Simulation summary

## tetragonal NdRh4B4 (space group P4_2/nmc)
r²SCAN results
largest phonon frequency in the Brillouin zone: 719 cm^-1
average phonon frequency: 284 cm^-1
Debye temperature from the first moment of the phonon density of states: 544 K
maximum phonon gap width Δω_max: 151 cm^-1
zero-point energy: 52.7 meV per atom
c_v at 298 K: 0.312 kJ/(kg K)

## tetragonal Cs3MnH5 (space group I4/mcm)
r²SCAN results
largest phonon frequency in the Brillouin zone: 1378 cm^-1
average phonon frequency: 420 cm^-1
Debye temperature from the first moment of the phonon density of states: 805 K
maximum phonon gap width Δω_max: 626 cm^-1
zero-point energy: 78.1 meV per atom
c_v at 298 K: 0.350 kJ/(kg K)

## RbFe(SO4)2 (space group P-3)
r²SCAN+U results
largest phonon frequency in the Brillouin zone: 1274 cm^-1
average phonon frequency: 479 cm^-1
Debye temperature from the first moment of the phonon density of states: 918 K
maximum phonon gap width Δω_max: 354 cm^-1
zero-point energy: 89.0 meV per atom
c_v at 298 K: 0.594 kJ/(kg K)

## cubic TcC3O3Cl (space group I-43m)
r²SCAN+rVV10 results
largest phonon frequency in the Brillouin zone: 2119 cm^-1
average phonon frequency: 528 cm^-1
Debye temperature from the first moment of the phonon density of states: 1012 K
maximum phonon gap width Δω_max: 1287 cm^-1
zero-point energy: 98.1 meV per atom
c_v at 298 K: 0.639 kJ/(kg K)

## tetragonal MgPtTaO6 (space group P4_2nm)
r²SCAN results
remark: may be too low, without LO-TO splitting
largest phonon frequency in the Brillouin zone: 817 cm^-1

## Ca2MnSbO6 (space group P21/m)
r²SCAN+U results
largest phonon frequency in the Brillouin zone: 761 cm^-1
average phonon frequency: 346 cm^-1
Debye temperature from the first moment of the phonon density of states: 664 K
maximum phonon gap width Δω_max: 0 cm^-1
zero-point energy: 64.4 meV per atom
c_v at 298 K: 0.551 kJ/(kg K)

## tetragonal Pb2InI5 (space group I4/mcm)
r²SCAN+rVV10 results
largest phonon frequency in the Brillouin zone: 123 cm^-1
zone-center wavenumber ν_LO of the highest longitudinal mode: 120 cm^-1
average phonon frequency: 58 cm^-1
Debye temperature from the first moment of the phonon density of states: 111 K
maximum phonon gap width Δω_max: 0 cm^-1
zero-point energy: 10.8 meV per atom

## monoclinic Sr5CaTe6 (space group C2/m)
r²SCAN+rVV10 results
largest phonon frequency in the Brillouin zone: 184 cm^-1
zone-center wavenumber ν_LO of the highest longitudinal mode: 184 cm^-1
average phonon frequency: 102 cm^-1
Debye temperature from the first moment of the phonon density of states: 196 K
maximum phonon gap width Δω_max: 0 cm^-1
zero-point energy: 19.0 meV per atom

## pyrochlore Nd2Sn2O7
r²SCAN results
largest phonon frequency in the Brillouin zone: 725 cm^-1
average phonon frequency: 336 cm^-1
Debye temperature from the first moment of the phonon density of states: 645 K
maximum phonon gap width Δω_max: 29 cm^-1
zero-point energy: 62.5 meV per atom
c_v at 298 K: 0.338 kJ/(kg K)

## orthorhombic Mg2InPN4 (space group Pmn2_1)
r²SCAN results
largest phonon frequency in the Brillouin zone: 980 cm^-1
zone-center wavenumber ν_LO of the highest longitudinal mode: 980 cm^-1
average phonon frequency: 468 cm^-1
Debye temperature from the first moment of the phonon density of states: 898 K
maximum phonon gap width Δω_max: 122 cm^-1
zero-point energy: 87.1 meV per atom

## VP2S6 (space group P1)
r²SCAN+rVV10 results
largest phonon frequency in the Brillouin zone: 605 cm^-1
zone-center wavenumber ν_LO of the highest longitudinal mode: 605 cm^-1
average phonon frequency: 277 cm^-1
Debye temperature from the first moment of the phonon density of states: 531 K
maximum phonon gap width Δω_max: 86 cm^-1
zero-point energy: 51.5 meV per atom

## tetragonal CeNF (space group P4/nmm)
r²SCAN results
largest phonon frequency in the Brillouin zone: 646 cm^-1
zone-center wavenumber ν_LO of the highest longitudinal mode: 612 cm^-1
average phonon frequency: 277 cm^-1
Debye temperature from the first moment of the phonon density of states: 530 K
maximum phonon gap width Δω_max: 0 cm^-1
zero-point energy: 51.4 meV per atom

## orthorhombic LaPtGe2 (space group Cmcm)
r²SCAN results
largest phonon frequency in the Brillouin zone: 233 cm^-1
average phonon frequency: 133 cm^-1
Debye temperature from the first moment of the phonon density of states: 255 K
maximum phonon gap width Δω_max: 0 cm^-1
zero-point energy: 24.7 meV per atom
c_v at 298 K: 0.200 kJ/(kg K)

## SrCoP2O7 (space group P21/c)
r²SCAN+U results
largest phonon frequency in the Brillouin zone: 1199 cm^-1
zone-center wavenumber ν_LO of the highest longitudinal mode: 1199 cm^-1
average phonon frequency: 476 cm^-1
Debye temperature from the first moment of the phonon density of states: 912 K
maximum phonon gap width Δω_max: 166 cm^-1
zero-point energy: 88.5 meV per atom

## tetragonal AgGa5Se8 (space group P-42m)
r²SCAN+rVV10 results
largest phonon frequency in the Brillouin zone: 290 cm^-1
average phonon frequency: 156 cm^-1
Debye temperature from the first moment of the phonon density of states: 299 K
maximum phonon gap width Δω_max: 9 cm^-1
zero-point energy: 28.9 meV per atom
c_v at 298 K: 0.303 kJ/(kg K)

## triclinic Pd(AsF6)2 (space group P-1)
r²SCAN+rVV10 results
largest phonon frequency in the Brillouin zone: 783 cm^-1
zone-center wavenumber ν_LO of the highest longitudinal mode: 783 cm^-1
average phonon frequency: 343 cm^-1
Debye temperature from the first moment of the phonon density of states: 658 K
maximum phonon gap width Δω_max: 84 cm^-1
zero-point energy: 63.8 meV per atom